Calculated properties

Cs₃Bi₂ScS₆ in C2/m
functional: r2SCAN+rVV10 shifted to the HSE06 gap
refractive index at long wavelengths: 2.61
electronic permittivity: 6.79
refractive index at 589 nm: 2.87
birefringence at long wavelengths: 0.237
birefringence at 589 nm: 0.369
onset of direct absorption at 1 per μm: 3.00 eV

K₃OI(100) (Pm3̄m)/calcium sulfide (100) (Fm3̄m), coincidence cell 2
functional: r2SCAN+rVV10 with HSE06 band edges
valence offset (film less substrate): 0.262 eV
conduction offset (film less substrate): -0.778 eV